[DFT-r2SCAN] Zn2AgTi (Fm-3m): CIE 1976 lightness = 74, a* (CIELAB colour) = -3, yellowness (b*) = 9, C*_ab = 9
[DFT-r2SCAN] ZnPt2Si2 (C2/m): CIE 1976 lightness = 76, a* (CIELAB colour) = -3, yellowness (b*) = 3, C*_ab = 5
[r2SCAN+rVV10] ZnBaSb2 (Pnma): CIE 1976 lightness = 69, a* (CIELAB colour) = 5, yellowness (b*) = -7, C*_ab = 9
[DFT-r2SCAN] Zn6CuCa2 (P-3m1): CIE 1976 lightness = 92, a* (CIELAB colour) = -1, yellowness (b*) = 5, C*_ab = 5
[DFT-r2SCAN] Al2Pd2Ce (P4/nmm): CIE 1976 lightness = 84, a* (CIELAB colour) = -4, yellowness (b*) = 14, C*_ab = 15
[DFT-r2SCAN] Pd2Ti (I4/mmm): CIE 1976 lightness = 77, a* (CIELAB colour) = 0.00, yellowness (b*) = -2, C*_ab = 2
[DFT-r2SCAN] RhY4S3 (Cmmm): CIE 1976 lightness = 65, a* (CIELAB colour) = -8, yellowness (b*) = -3, C*_ab = 9
[DFT-r2SCAN] ZnCaSr (P4/nmm): CIE 1976 lightness = 88, a* (CIELAB colour) = -4, yellowness (b*) = 19, C*_ab = 20
[DFT-r2SCAN] AuPdY2 (P4/mmm): CIE 1976 lightness = 72, a* (CIELAB colour) = -4, yellowness (b*) = 20, C*_ab = 20
[DFT-r2SCAN] Zn7Pd3 (C2/m): CIE 1976 lightness = 82, a* (CIELAB colour) = 9, yellowness (b*) = 12, C*_ab = 15
[DFT-r2SCAN] Sc4AsTeSe2 (P2/m): CIE 1976 lightness = 56, a* (CIELAB colour) = 1, yellowness (b*) = -4, C*_ab = 4
[DFT-r2SCAN] ZnAg2Ba2 (C2/m): CIE 1976 lightness = 84, a* (CIELAB colour) = 1, yellowness (b*) = 5, C*_ab = 5
[DFT-r2SCAN] Y6SiSe2S3 (C2/m): CIE 1976 lightness = 53, a* (CIELAB colour) = -3, yellowness (b*) = -5, C*_ab = 6
[DFT-r2SCAN] RuZr3N (Cmcm): CIE 1976 lightness = 76, a* (CIELAB colour) = 2, yellowness (b*) = 1, C*_ab = 2
[DFT-r2SCAN] CuNa2Se2 (Cmc21): CIE 1976 lightness = 38, a* (CIELAB colour) = 5, yellowness (b*) = 11, C*_ab = 13
[DFT-r2SCAN] Al4AuPd2Ni (R-3m): CIE 1976 lightness = 73, a* (CIELAB colour) = -5, yellowness (b*) = -6, C*_ab = 8
[DFT-r2SCAN] Sc3O2Se2 (C2/m): CIE 1976 lightness = 42, a* (CIELAB colour) = 2, yellowness (b*) = -13, C*_ab = 14
[DFT-r2SCAN] Zn5Ni2Sc4 (P2/m): CIE 1976 lightness = 78, a* (CIELAB colour) = 4, yellowness (b*) = 5, C*_ab = 7
[DFT-r2SCAN] AlTaTi2 (Cmcm): CIE 1976 lightness = 78, a* (CIELAB colour) = 0.00, yellowness (b*) = 1, C*_ab = 1
[DFT-r2SCAN] HfZrGe (I4/mmm): CIE 1976 lightness = 77, a* (CIELAB colour) = 0.00, yellowness (b*) = 3, C*_ab = 3
[DFT-r2SCAN] Pd3CoLa2Ge4 (P4mm): CIE 1976 lightness = 72, a* (CIELAB colour) = 3, yellowness (b*) = 2, C*_ab = 3
[DFT-r2SCAN] Zr7Co2Pd2 (Imm2): CIE 1976 lightness = 79, a* (CIELAB colour) = 0.00, yellowness (b*) = 2, C*_ab = 2
[DFT-r2SCAN] Ag2La2GeSi (P3m1): CIE 1976 lightness = 74, a* (CIELAB colour) = 5, yellowness (b*) = 2, C*_ab = 5
[DFT-r2SCAN] RhMo2Ti2 (I4/mmm): CIE 1976 lightness = 82, a* (CIELAB colour) = -1, yellowness (b*) = 2, C*_ab = 3
[DFT-r2SCAN] AgCuPtMg3Y3 (P-6): CIE 1976 lightness = 82, a* (CIELAB colour) = -2, yellowness (b*) = 6, C*_ab = 6
[DFT-r2SCAN] Ru4NbZr3 (Pmmm): CIE 1976 lightness = 78, a* (CIELAB colour) = 1, yellowness (b*) = 0.00, C*_ab = 1
[DFT-r2SCAN] Pd14TiMg (P4/mmm): CIE 1976 lightness = 86, a* (CIELAB colour) = 0.00, yellowness (b*) = 2, C*_ab = 2
[DFT-r2SCAN] SnAl3Pt2Ca2 (Cm): CIE 1976 lightness = 74, a* (CIELAB colour) = 0.00, yellowness (b*) = -1, C*_ab = 1
[DFT-r2SCAN] CaRh4B4 (P42/n): CIE 1976 lightness = 75, a* (CIELAB colour) = 0.00, yellowness (b*) = 1, C*_ab = 1
[DFT-r2SCAN] Y6SbP2Se3 (C2/m): CIE 1976 lightness = 52, a* (CIELAB colour) = -2, yellowness (b*) = -11, C*_ab = 11
[DFT-r2SCAN] Zn2Rh5GeB2 (P4/mbm): CIE 1976 lightness = 76, a* (CIELAB colour) = 1, yellowness (b*) = 2, C*_ab = 3
[DFT-r2SCAN] Ag2LaCa (P4/mmm): CIE 1976 lightness = 75, a* (CIELAB colour) = -1, yellowness (b*) = 1, C*_ab = 1